Computed values

Formula & Symmetry & Functional & Result \\
\hline
SrThSb & I4/mmm & r2SCAN+rVV10 & cell volume V 381.5 Å³; number of formula units Z 4 \\
Sc2ZnTiO6 & R-3 & MS-B86bl & unit cell volume (hexagonal axes, Z = 3) 349.5 Å³ \\